At the PET-OMat-S (machine-learned potential) level, Mg6Sb2PAs in C2/m shows a volume of the unit cell of 517.9 Å³ and a number of formula units Z of 2.
According to r2SCAN, Cs2KScI6 in Fm-3m has a volume of the unit cell of 1920 Å³, a number of formula units Z of 4 and a volume per atom of 48.00 Å³.
At the r2SCAN level, delafossite EuCuO2 shows a volume of the unit cell (hexagonal axes, 12 atoms) of 196.4 Å³ and a volume per atom of 16.37 Å³.
At the GFN1-xTB (tight binding) level, WNb3S8 in P-6m2 shows a volume of the unit cell of 198.0 Å³, a number of atoms in the cell of 12 and a volume per atom of 16.50 Å³.
According to PET-OMat-S (machine-learned potential), WNi in P4/mmm has a volume of the unit cell (2 atoms) of 26.74 Å³.
At the r2SCAN+rVV10 level, Pt2SnBi in P-6m2 shows a volume of the unit cell of 85.28 Å³ and a number of atoms in the cell of 4.
According to r2SCAN, SrRh2Ga2 in Fddd has a volume of the unit cell of 814.0 Å³ and a number of formula units Z of 8.
According to Stillinger-Weber (force field), CdHgZnTe3 in Imm2 has a volume of the unit cell of 382.8 Å³ and a number of atoms in the cell of 12.
At the r2SCAN level, NaPoSe2 in I41/amd shows a volume of the unit cell of 431.2 Å³, a number of atoms in the cell of 16 and a volume per atom of 26.95 Å³.
According to r2SCAN, Sc2Cu2Ga in P4/mbm has a volume of the unit cell of 167.5 Å³ and a number of atoms in the cell of 10.
At the optB88-vdW level, HfTiNb2Se8 in C2/m shows a volume of the unit cell of 563.2 Å³ and a number of formula units Z of 2.
According to r2SCAN, RhPdCu6 in P4/mmm has a volume of the unit cell of 98.16 Å³ and a number of atoms in the cell of 8.